Simulation summary

Task: estimate the r2SCAN+rVV10 result for zinc-blende ZnSe (F-43m).
Answer: bulk modulus B0 68 GPa
Experiment gives ZnSe (F-43m) a bulk modulus of 64.57 GPa.